Calculated properties

| formula | symmetry | system | experimental value | method | remark | result |
|---|---|---|---|---|---|---|
| B2 ruthenium monosilicide | - | - | - | DFT (r2SCAN) | - | R(450 nm) 41 %; R(550 nm) 38 %; R(633 nm) 38 %; R(650 nm) 38 % |
| Zr4FeRh3 | P4/mmm | - | - | DFT (r2SCAN) | - | electron occupation of the 4d subshell per zirconium atom 3.0; occupied Zr 4d band centre relative to EF -2.77 eV; electron occupation of the 3d subshell per iron atom 6.9; occupied Fe 3d band centre relative to EF -1.88 eV; electron occupation of the 4d subshell per rhodium atom 8.3; occupied Rh 4d band centre relative to EF -3.26 eV |
| Ca2InSbO6 | P21/c | - | - | DFT (r2SCAN) | - | elastic tensor component C44 91.6 GPa; elastic tensor component C55 73.3 GPa; elastic tensor component C66 78.2 GPa; elastic tensor component C15 0.4 GPa; elastic tensor component C25 -5.8 GPa; elastic tensor component C35 9.2 GPa |
| RbZr5N6 | P-3m1 | - | - | DFT (r2SCAN) | - | bulk modulus 179 GPa |
| BiIrTe | P213 | electrons | - | r²SCAN with spin–orbit coupling | The undoped crystal's own electrons and holes change the coefficient by 10 μV/K or more up to 10¹⁸ per cm³ at 600 K and up to 10¹⁹ at 900 K, and the second set's often at heavier doping and lower temperature too. Those values hang on the gap, and on giving electrons and holes the same relaxation time. r2SCAN usually makes a gap too narrow. HSE06 gives these bands a gap of 0.86 eV | Seebeck coefficient at 600 K and a carrier concentration of 1e+18 cm⁻³ -361 μV/K; Seebeck coefficient at 600 K and a carrier concentration of 1e+19 cm⁻³ -467 μV/K; Seebeck coefficient at 600 K and a carrier concentration of 1e+20 cm⁻³ -286 μV/K; Seebeck coefficient at 600 K and a carrier concentration of 1e+21 cm⁻³ -133 μV/K |
| ilmenite zinc tin trioxide | - | - | - | r²SCAN shifted to the HSE06 gap | - | direct absorption edge (α = 1 μm⁻¹) 3.82 eV; calculated offset of the absorption onset above the band gap 0.47 eV; direct absorption edge (α = 10 μm⁻¹) 4.55 eV; optical absorption coefficient for vertical transitions at a wavelength of 589 nm 0.00 per μm; ideal solar cell efficiency for a 0.5 μm thick absorber with direct absorption only 0.4 % |
| GaAlS2 | C2/c | - | - | r²SCAN+rVV10 | - | calculated band-gap energy 1.89 eV |
| SrCaLa2Rh | P4/mmm | - | - | DFT (r2SCAN) | - | ε1 at 633 nm -2.4; imaginary permittivity ε″ at 633 nm 15 |
| SrIrSn2 | Cmcm | - | - | DFT (r2SCAN) | - | average Bader volume of Sr 19.2 Å³; average Bader volume of Ir 26.5 Å³; average Bader volume of Sn 25.8 Å³ |
| CsBe2I5 | C2 | neutral vacancy on the I sublattice (site 2 of 3), 32-atom supercell, elemental reference states | - | DFT-PBEsol | - | energy of formation 3.38 eV |
| CeHf3O8 | P-1 | electrons | - | HSE06 with spin–orbit coupling | The electrons are so heavy that they may hop rather than move in bands, which the calculation assumes | Seebeck coefficient at 600 K and a carrier concentration of 1e+18 cm⁻³ -890 μV/K; Seebeck coefficient at 600 K and a carrier concentration of 1e+19 cm⁻³ -692 μV/K; Seebeck coefficient at 600 K and a carrier concentration of 1e+20 cm⁻³ -494 μV/K; Seebeck coefficient at 600 K and a carrier concentration of 1e+21 cm⁻³ -294 μV/K |
| ZrSeS | P3m1 | - | - | r²SCAN+rVV10 | - | effective hole mass mh* along the direction of largest mass 0.60 m_e; separation ΔE between the top valence band and the next lower band at the hole band edge 0.00 eV; minimum energy spacing between the highest and second-highest valence bands near the band edge 0.00 eV; absolute VBM offset between spin channels 0.00 eV |
| AgPS | Pnma | - | - | DFT (r2SCAN) | - | optical dielectric constant 9.09; ionic contribution to the dielectric constant 2.01; optical refractive index 3.02; birefringence Δn 0.153; sub-gap reflectivity R 0.252; electronic polarisability 10.9 Å³ per formula unit |
| Zn5S2Te3 | Imm2 | - | - | DFT (r2SCAN) | - | mh* (harmonic average over directions) 0.373 m_e |
| SrPtIn2 | Cmcm | - | - | DFT (r2SCAN) | - | magnetic moment 0.00 μB/atom |
| IrSn2 | Fm-3m | - | a = 6.34 Å (cF12) | DFT (r2SCAN) | - | cell parameter a 6.368 angstrom; volumetric mass density 11.05 g cm⁻³; mean nearest-neighbour distance 2.758 angstrom; minimum Ir–neighbor distance d_min 2.758 angstrom |
| Heusler Ni2MnSb | Fm-3m | - | - | DFT (r2SCAN) | - | G 28.7 GPa; elastic modulus (E) 81.0 GPa; Poisson's ratio ν 0.41; volumetric mass density 8.91 g cm⁻³; bulk modulus under hydrostatic loading 149 GPa; AU 25 |
| BaSn2O2(OH)2 | P21/m | - | - | r²SCAN+rVV10 | - | G 13.2 GPa; elastic modulus (E) 34.9 GPa; Poisson's ratio ν 0.32; volumetric mass density 4.99 g cm⁻³; bulk modulus under hydrostatic loading 29.8 GPa; AU 4.9 |
| melilite-type Ba2FeGe2O7 | - | - | - | r²SCAN+U | - | calculated lowest direct bandgap 1.91 eV |
| Na2Hf2ZrS6 | C2/m | - | - | DFT (r2SCAN) | - | ε2 at 0.5 eV excluding the intraband (Drude) term 0.54; ε2 at 0.75 eV excluding the intraband (Drude) term 0.15; ε2 at 1 eV excluding the intraband (Drude) term 0.05; ε2 at 1.25 eV excluding the intraband (Drude) term 0.05; ε2 at 1.5 eV excluding the intraband (Drude) term 0.17; ε2 at 2 eV excluding the intraband (Drude) term 0.21 |
| B2Br3I3 | Pm | at 6 GPa | - | HSE06+D3 | - | cell parameter a 6.136 angstrom; lattice parameter b 6.225 angstrom; c-axis length 6.250 angstrom; volumetric mass density 5.123 g cm⁻³; mean nearest-neighbour distance 1.956 angstrom; shortest bond length from I to its first coordination sphere 2.075 angstrom |
| CeTeO5 | C2/c | - | - | r²SCAN with spin–orbit coupling | - | Eg (r2SCAN+SOC) 1.51 eV |
| V2Se3 | C2/c | - | - | DFT (r2SCAN) | - | μ_V 1.92 Bohr magnetons |
| Hg3SSe2 | P3m1 | [0001] axis strained uniaxially by -2% | - | CAM-B3LYP | - | calculated band-gap energy 2.28 eV |